HfCrAgS₄ [P2, No. 3]
functional: r2SCAN meta-GGA
E_hull: 24 meV atom⁻¹
cohesive energy (E_coh): 4.68 eV per atom
mass per unit volume: 5.40 g/cm3
E_form (SOC): -1.172 eV per atom